DFT results

* GaSb/Al0.625Ga0.375Sb on Al0.875Ga0.125Sb(110): HSE06 + SOC conduction band offset ΔE_c (positive if lower in GaSb) 0.514 eV, valence band offset ΔE_v (positive if lower in Al0.625Ga0.375Sb) 0.305 eV, calculated E_g(GaSb) 0.460 eV, calculated E_g(Al0.625Ga0.375Sb) 1.278 eV
* GaSb/Al0.125Ga0.875Sb interface (substrate: GaSb(110)): HSE06 + SOC conduction band offset ΔE_c (positive if lower in GaSb) 0.070 eV, valence band offset ΔE_v (positive if lower in Al0.125Ga0.875Sb) 0.051 eV, calculated E_g(GaSb) 0.593 eV, calculated E_g(Al0.125Ga0.875Sb) 0.714 eV
* CdS0.125Se0.875/Zn0.9375Cd0.0625Te interface (substrate: ZnTe(001)): HSE06 + SOC conduction band offset ΔE_c (positive if lower in CdS0.125Se0.875) 1.31 eV, valence band offset ΔE_v (positive if lower in Zn0.9375Cd0.0625Te) -0.837 eV, calculated E_g(CdS0.125Se0.875) 1.44 eV, calculated E_g(Zn0.9375Cd0.0625Te) 1.91 eV
* AlAs0.375Sb0.625/InAs on InAs(001): HSE06 + SOC conduction band offset ΔE_c (positive if lower in AlAs0.375Sb0.625) -1.130 eV, valence band offset ΔE_v (positive if lower in InAs) 0.072 eV, calculated E_g(AlAs0.375Sb0.625) 1.357 eV, calculated E_g(InAs) 0.300 eV
* Si0.09375Ge0.90625/Si0.59375Ge0.40625 interface (substrate: Si0.5Ge0.5(001)): HSE06 + SOC conduction band offset ΔE_c (positive if lower in Si0.09375Ge0.90625) -0.316 eV, valence band offset ΔE_v (positive if lower in Si0.59375Ge0.40625) 0.485 eV, calculated E_g(Si0.09375Ge0.90625) 0.756 eV, calculated E_g(Si0.59375Ge0.40625) 0.924 eV
* β-In0.25Ga1.75O3/β-Al1.25In0.5Ga0.25O3 on β-Al1.25In0.5Ga0.25O3(001): a dielectric-dependent hybrid + SOC conduction band offset ΔE_c (positive if lower in β-In0.25Ga1.75O3) 0.563 eV, calculated E_g(β-In0.25Ga1.75O3) 4.827 eV, calculated E_g(β-Al1.25In0.5Ga0.25O3) 5.581 eV
* Zn0.8125Cd0.1875Se/Zn0.8125Mg0.1875Se on Zn0.8125Mg0.1875Se(001): HSE06 + SOC conduction band offset ΔE_c (positive if lower in Zn0.8125Cd0.1875Se) 0.227 eV, valence band offset ΔE_v (positive if lower in Zn0.8125Mg0.1875Se) 0.189 eV, calculated E_g(Zn0.8125Cd0.1875Se) 2.07 eV, calculated E_g(Zn0.8125Mg0.1875Se) 2.49 eV
* AgNbO3/NaSbO3 interface (substrate: AgNbO3(001)): a dielectric-dependent hybrid + SOC (remark: this method failed a lab check: barrier for electrons) conduction band offset ΔE_c (positive if lower in AgNbO3) -0.570 eV